Cs5AuO2Se (#123) was studied in r2SCAN, where its cell volume (9 atoms) equals 339.8 Å³.
Within r2SCAN, Ce4N2Se3 (C2/c) is found to have a conventional cell volume of 875.5 Å³ and a number of atoms in the cell of 36.
C10H6S2 (#2) was studied in r2SCAN+D3(BJ), where its unit cell volume equals 399.6 Å³ and its number of atoms in the cell equals 36.
AgAlCl4 (#112) was studied in HSE06, where its unit cell volume (12 atoms) equals 387.2 Å³.
Within PBEsol, PtSe2 (#58) is found to have a unit cell volume (6 atoms) of 122.7 Å³ and a volume per atom of 20.45 Å³.
tetragonal CaTiO3 was studied in PET-OMAD-S (machine-learned potential), where its unit cell volume (20 atoms) equals 220.8 Å³.
Within GFN1-xTB (tight binding), ZrSe2 (#194) (remark: doubtful: it relaxed to a cell whose proportions differ from the given one's by over 8%) is found to have a cell volume (6 atoms) of 143.4 Å³ and a volume per atom of 23.90 Å³.
Within LDA, IrPt (#51) is found to have a unit cell volume of 57.96 Å³ and a number of atoms in the cell of 4.
InBGe (#194) was studied in PBE, where its volume of the unit cell equals 115.5 Å³ and its number of formula units Z equals 2.
Within r2SCAN, cubic Pb2MgWO6 is found to have a cell volume of 506.4 Å³ and a number of atoms in the cell of 40.
Within r2SCAN, Sr2Ir (Fm-3m) is found to have a volume of the conventional unit cell of 375.1 Å³ and a number of atoms in the cell of 12.
Fe2O3 (C2/m) was studied in r2SCAN+U, where its unit-cell volume equals 221.8 Å³ and its number of atoms in the cell equals 20.
BaSrZrSnO6 (#139) was studied in MACE-MPA-0 (machine-learned potential), where its cell volume V (40 atoms) equals 587.7 Å³.
Within r2SCAN+rVV10, RbMo3S3 (#176) is found to have a unit cell volume of 305.5 Å³ and a number of formula units Z of 2.
Within r2SCAN+rVV10, Y2Rh2In (Immm) is found to have a conventional cell volume of 210.1 Å³ and a number of formula units Z of 2.
GdOsIrSi2 (#119) was studied in r2SCAN, where its unit-cell volume equals 167.3 Å³ and its number of atoms in the cell equals 10.
Within r2SCAN+rVV10+SOC, MgIn2GeN4 (#121) is found to have a volume of the unit cell (Z = 2) of 215.9 Å³.
UFe4Si4 (I4/m) was studied in PBEsol (remark: not the ground state), where its volume of the unit cell (18 atoms) equals 236.4 Å³.
zircon-type ZrSiO4 was studied in optB88-vdW, where its cell volume V equals 266.6 Å³ and its number of atoms in the cell equals 24.
Within SevenNet-l3i5 (machine-learned potential), Hg4SSeTe2 (#156) is found to have a unit cell volume of 263.6 Å³ and a number of atoms in the cell of 8.
CaAg2Zn3 (#191) was studied in r2SCAN, where its cell volume V equals 110.5 Å³ and its number of formula units Z equals 1.
Within TPSS, YPd2 (#227) is found to have a cell volume of 447.2 Å³, a number of atoms in the cell of 24 and a volume per atom of 18.63 Å³.
Within SevenNet-l3i5 (machine-learned potential), PbGeTeO6 (#188) is found to have a cell volume V of 256.6 Å³ and a number of atoms in the cell of 18.
TiMn6Sn5Ge (#183) was studied in r2SCAN, where its unit cell volume equals 234.3 Å³, its number of atoms in the cell equals 13 and its volume per atom equals 18.02 Å³.
CrHI4 (#15) was studied in r2SCAN+U+rVV10, where its volume of the unit cell (24 atoms) equals 878.2 Å³.
BaTl2Mo2O8 (R-3m) was studied in SG4, where its volume of the conventional unit cell (hexagonal axes, 39 atoms) equals 692.1 Å³ and its volume per atom equals 17.75 Å³.
Within HSE06, ZrIr2Zn (#123) is found to have a unit cell volume of 61.71 Å³ and a number of formula units Z of 1.
Within PBE0, Ca3Si2O4(CN2)3 (#162) is found to have a cell volume V of 769.5 Å³ and a number of atoms in the cell of 54.
Sn2GeSiO6 (R3) was studied in PBEsol, where its conventional cell volume (hexagonal axes) equals 426.1 Å³ and its number of atoms in the cell equals 30.
Within r2SCAN, Sc3SiC (#221) is found to have a volume of the conventional unit cell (Z = 1) of 86.28 Å³.
Within PBEsol, Pd3Zn2O8 (#12) is found to have a volume of the conventional unit cell (Z = 2) of 292.2 Å³.
Within r2SCAN, LiEuO2 (#62) is found to have a volume of the unit cell (16 atoms) of 210.1 Å³.